Computed values

DFT-PBEsol run on orthorhombic Mn4ScN5 [Immm] finished: total spin moment per formula unit = 0.00 μB
DFT-r2SCAN run on monoclinic CaMo5O8 [P2_1/c] finished: total magnetic moment per formula unit = 0.00 μB